Simulation summary

compound  system  theory  lattice thermal conductivity [W/(m K)]  isotopically pure lattice thermal conductivity [W/(m K)]  lattice thermal conductivity in 100 nm grains [W/(m K)]  lattice thermal diffusivity [mm²/s]  isochoric heat capacity [MJ/(m³ K)]  heat capacity weighted anharmonic linewidth percent of frequency
triclinic CaGe2O5  at 600 K  r2SCAN meta-GGA  4.0  4.0  3.4  1.2  3.32  3.8